DFT results

K2PtSe2 [Immm] was studied in r2SCAN+rVV10, where its principal EFG component V_zz at the K site equals 1.13 ×10²¹ V/m², its quadrupole asymmetry parameter for potassium equals 0.90, its absolute value of eQV_zz/h at the potassium nucleus equals 1.65 MHz, its highest NQR transition frequency for K equals 0.932 MHz, its principal EFG component V_zz at the Se site equals -23.1 ×10²¹ V/m² and its quadrupole asymmetry parameter for selenium equals 0.43.
MnFeF4 [P21/c] was studied in r2SCAN+U, where its principal EFG component V_zz at the Mn site equals 3.40 ×10²¹ V/m², its quadrupole asymmetry parameter for manganese equals 0.09, its absolute value of eQV_zz/h at the manganese nucleus equals 27.1 MHz, its highest NQR transition frequency for Mn equals 8.12 MHz, its principal EFG component V_zz at the Fe site equals 17.0 ×10²¹ V/m² and its quadrupole asymmetry parameter for iron equals 0.29.
Within r2SCAN, Sr2CaAg6 [P6/mmm] is found to have a principal EFG component V_zz at the Ca site of -0.51 ×10²¹ V/m², a quadrupole asymmetry parameter for calcium of 0.00, an absolute value of eQV_zz/h at the calcium nucleus of 0.502 MHz, a highest NQR transition frequency for Ca of 0.108 MHz, a principal EFG component V_zz at the Ag site of 7.81 ×10²¹ V/m² and a quadrupole asymmetry parameter for silver of 0.29.
Within r2SCAN, Ga2Ge2O7 [C2/m] is found to have a principal EFG component V_zz at the Ga site of -3.52 ×10²¹ V/m², a quadrupole asymmetry parameter for gallium of 0.61, an absolute value of eQV_zz/h at the gallium nucleus of 14.5 MHz, a highest NQR transition frequency for Ga of 7.70 MHz, a principal EFG component V_zz at the Ge site of 3.67 ×10²¹ V/m² and a quadrupole asymmetry parameter for germanium of 0.46.
Within r2SCAN+rVV10, Y2In2SeS3 [P3m1] is found to have a principal EFG component V_zz at the Se site of 4.35 ×10²¹ V/m² and a quadrupole asymmetry parameter for selenium of 0.00.
K2PrInI6 [R3] was studied in r2SCAN+rVV10, where its principal EFG component V_zz at the In site equals 1.25 ×10²¹ V/m², its quadrupole asymmetry parameter for indium equals 0.00, its absolute value of eQV_zz/h at the indium nucleus equals 23.4 MHz and its highest NQR transition frequency for In equals 3.89 MHz.
BaSrRh2Ge2 [P4mm] was studied in r2SCAN+rVV10, where its principal EFG component V_zz at the Ba site equals -10.1 ×10²¹ V/m², its quadrupole asymmetry parameter for barium equals 0.00, its absolute value of eQV_zz/h at the barium nucleus equals 57.5 MHz, its highest NQR transition frequency for Ba equals 28.7 MHz, its principal EFG component V_zz at the Sr site equals -4.21 ×10²¹ V/m² and its quadrupole asymmetry parameter for strontium equals 0.00.
BaNiP [P2_1/c] was studied in r2SCAN, where its principal EFG component V_zz at the Ba site equals -4.51 ×10²¹ V/m², its quadrupole asymmetry parameter for barium equals 0.69, its absolute value of eQV_zz/h at the barium nucleus equals 25.7 MHz, its highest NQR transition frequency for Ba equals 13.8 MHz, its principal EFG component V_zz at the Ni site equals -3.47 ×10²¹ V/m² and its quadrupole asymmetry parameter for nickel equals 0.27.
Within r2SCAN+rVV10, RbTiSe2S [P-1] is found to have a principal EFG component V_zz at the Rb site of 3.16 ×10²¹ V/m², a quadrupole asymmetry parameter for rubidium of 0.07, an absolute value of eQV_zz/h at the rubidium nucleus of 10.2 MHz, a highest NQR transition frequency for Rb of 5.11 MHz, a principal EFG component V_zz at the Ti site of 3.24 ×10²¹ V/m² and a quadrupole asymmetry parameter for titanium of 0.26.
V6CrRu [Pm-3] was studied in r2SCAN, where its principal EFG component V_zz at the V site equals 4.38 ×10²¹ V/m², its quadrupole asymmetry parameter for vanadium equals 0.20, its absolute value of eQV_zz/h at the vanadium nucleus equals 5.50 MHz, its highest NQR transition frequency for V equals 1.17 MHz, its principal EFG component V_zz at the Cr site equals 0.15 ×10²¹ V/m² and its quadrupole asymmetry parameter for chromium equals 0.17.
LaMg4Co [Pmma] was studied in r2SCAN, where its principal EFG component V_zz at the La site equals 19.3 ×10²¹ V/m², its quadrupole asymmetry parameter for lanthanum equals 0.23, its absolute value of eQV_zz/h at the lanthanum nucleus equals 96.3 MHz, its highest NQR transition frequency for La equals 20.5 MHz, its principal EFG component V_zz at the Co site equals 10.4 ×10²¹ V/m² and its quadrupole asymmetry parameter for cobalt equals 0.21.
CuAl5Se8 [F-43m] was studied in r2SCAN, where its principal EFG component V_zz at the Cu site equals 0.00 ×10²¹ V/m².
Within r2SCAN, Yb(CH3ON)2(HCO2)3 [C2] is found to have a principal EFG component V_zz at the N site of -5.30 ×10²¹ V/m², a quadrupole asymmetry parameter for nitrogen of 0.25, an absolute value of eQV_zz/h at the nitrogen nucleus of 2.62 MHz and a highest NQR transition frequency for N of 2.13 MHz.
YPd9In2 [P4/mmm] was studied in r2SCAN, where its principal EFG component V_zz at the Y site equals -0.15 ×10²¹ V/m², its quadrupole asymmetry parameter for yttrium equals 0.00, its principal EFG component V_zz at the In site equals -0.52 ×10²¹ V/m², its quadrupole asymmetry parameter for indium equals 0.00, its absolute value of eQV_zz/h at the indium nucleus equals 9.77 MHz and its highest NQR transition frequency for In equals 1.63 MHz.
Y2PdCu3Al4 [P-4m2] was studied in r2SCAN, where its principal EFG component V_zz at the Y site equals 2.69 ×10²¹ V/m², its quadrupole asymmetry parameter for yttrium equals 0.17, its principal EFG component V_zz at the Pd site equals -3.33 ×10²¹ V/m², its quadrupole asymmetry parameter for palladium equals 0.00, its absolute value of eQV_zz/h at the palladium nucleus equals 53.1 MHz and its highest NQR transition frequency for Pd equals 15.9 MHz.
NiPdCu3 [P-1] was studied in r2SCAN, where its principal EFG component V_zz at the Ni site equals 2.85 ×10²¹ V/m², its quadrupole asymmetry parameter for nickel equals 0.30, its absolute value of eQV_zz/h at the nickel nucleus equals 11.2 MHz, its highest NQR transition frequency for Ni equals 5.67 MHz, its principal EFG component V_zz at the Pd site equals -1.94 ×10²¹ V/m² and its quadrupole asymmetry parameter for palladium equals 0.22.